{"compound": "YPdPt2Ga2", "space_group": "P-3m1, no. 164", "method": "DFT-r2SCAN", "unit cell volume (Z = 1) [Å³]": 104.5}
{"compound": "Y(SeO3)2", "space_group": "P21/c", "method": "DFT-r2SCAN", "unit cell volume (Z = 4) [Å³]": 523.8, "volume per atom [Å³]": 14.55}
{"compound": "CaIn2P2", "space_group": "P63/mmc", "method": "r2SCAN+rVV10", "unit cell volume (10 atoms) [Å³]": 245.1}
{"compound": "Hf3BN5", "space_group": "P4/ncc, no. 130", "method": "DFT-r2SCAN", "unit cell volume (Z = 4) [Å³]": 361.4}
{"compound": "Cs3AmF7", "space_group": "Cm, no. 8", "method": "DFT-r2SCAN", "unit cell volume (Z = 2) [Å³]": 515.2, "volume per atom [Å³]": 23.42}
{"compound": "(NH4)2PaF7", "space_group": "P21/c, no. 14", "method": "r2SCAN+rVV10", "unit cell volume (72 atoms) [Å³]": 646.6, "volume per atom [Å³]": 8.980}
{"compound": "HgZnTe2", "space_group": "R3m, no. 160", "method": "Stillinger-Weber (force field)", "unit cell volume (hexagonal axes) [Å³]": 370.5, "number of atoms in the cell": 12, "volume per atom [Å³]": 30.88}
{"compound": "NiGaPb2O6", "space_group": "R3, no. 146", "method": "DFT-r2SCAN", "unit cell volume (hexagonal axes, Z = 3) [Å³]": 359.2}
{"compound": "GaAl2As3", "space_group": "Cc, no. 9", "method": "r2SCANh", "unit cell volume [Å³]": 545.3, "number of atoms in the cell": 24}
{"compound": "TaVSe5", "space_group": "Pm", "method": "DFT-PBEsol", "unit cell volume (Z = 1) [Å³]": 196.0, "volume per atom [Å³]": 28.00}
{"compound": "InGa2BN4", "space_group": "P3m1, no. 156", "method": "GFN1-xTB (tight binding)", "unit cell volume [Å³]": 95.98, "number of formula units Z": 1, "volume per atom [Å³]": 12.00}
{"compound": "ZrAgZn", "space_group": "P-62m, no. 189", "method": "DFT-r2SCAN", "unit cell volume (9 atoms) [Å³]": 164.3}
{"compound": "(AsH3)(H2S)7(As4S4)4", "space_group": "P1, no. 1", "method": "r2SCAN+rVV10", "unit cell volume (Z = 1) [Å³]": 1192, "volume per atom [Å³]": 20.92}
{"compound": "Y9Fe10Si10", "space_group": "Immm", "method": "DFT-PBE", "unit cell volume (Z = 2) [Å³]": 969.8}
{"compound": "Co3O5", "space_group": "C2/c, no. 15", "method": "r2SCAN+U", "unit cell volume (Z = 4) [Å³]": 271.0}
{"compound": "Mg12CdZn2TcTe16", "space_group": "I-42m, no. 121", "method": "r2SCAN+rVV10", "unit cell volume [Å³]": 2097, "number of formula units Z": 2}
{"compound": "Na3GaF6", "space_group": "R-3, no. 148", "method": "r2SCAN+rVV10", "unit cell volume (hexagonal axes, 30 atoms) [Å³]": 368.1, "volume per atom [Å³]": 12.27}
{"compound": "ThCo2H2", "space_group": "P6/mmm", "method": "DFT-r2SCAN", "unit cell volume (Z = 1) [Å³]": 55.40}
{"compound": "Mg5ZnSe3Te3", "space_group": "P3m1, no. 156", "method": "DFT-PBEsol", "unit cell volume (Z = 1) [Å³]": 345.5, "volume per atom [Å³]": 28.79}
{"compound": "Zn4Se3Te", "space_group": "P3m1, no. 156", "method": "PET-MAD-S 1.6 (machine-learned potential)", "unit cell volume (8 atoms) [Å³]": 193.4}
{"compound": "Ni2AuZn", "space_group": "I4/mmm, no. 139", "method": "r2SCAN-L", "unit cell volume (Z = 2) [Å³]": 105.3}
{"compound": "LaPtSi", "space_group": "Fdd2", "method": "DFT-HSE06", "unit cell volume [Å³]": 529.8, "number of atoms in the cell": 24}
{"compound": "LaPrSn6", "space_group": "P4/mmm, no. 123", "method": "DFT-r2SCAN", "unit cell volume (8 atoms) [Å³]": 219.5, "volume per atom [Å³]": 27.44}
{"compound": "MgZrPd2", "space_group": "Fm-3m, no. 225", "method": "PET-MAD-S 1.6 (machine-learned potential)", "unit cell volume [Å³]": 277.2, "number of atoms in the cell": 16, "volume per atom [Å³]": 17.33}
{"compound": "CrHfAs2", "space_group": "P-3m1, no. 164", "method": "HSEsol", "unit cell volume (Z = 1) [Å³]": 72.15, "volume per atom [Å³]": 18.04}
{"compound": "BaSrBi2O6", "space_group": "R3", "method": "DFT-HSE06", "unit cell volume (hexagonal axes) [Å³]": 480.9, "number of formula units Z": 3}
{"compound": "TlSbO3", "space_group": "R-3, no. 148", "method": "DFT-PBEsol", "unit cell volume (hexagonal axes) [Å³]": 532.9, "number of atoms in the cell": 30, "volume per atom [Å³]": 17.76}
{"compound": "MgMnPa2O8", "space_group": "C2", "method": "DFT-r2SCAN", "unit cell volume [Å³]": 279.6, "number of atoms in the cell": 24}
{"compound": "LiRh4In3", "space_group": "I4/mmm", "method": "DFT-r2SCAN", "unit cell volume [Å³]": 249.8, "number of formula units Z": 2}
{"compound": "SbBr3", "space_group": "P63", "method": "revTPSS", "unit cell volume (Z = 2) [Å³]": 329.6}
{"compound": "Eu2SeS3", "space_group": "Imm2, no. 44", "method": "PET-OMat-S (machine-learned potential)", "unit cell volume [Å³]": 305.9, "number of atoms in the cell": 12}
{"compound": "YSi2", "space_group": "P6/mmm, no. 191", "method": "DFT-PBEsol", "unit cell volume [Å³]": 55.77, "number of formula units Z": 1}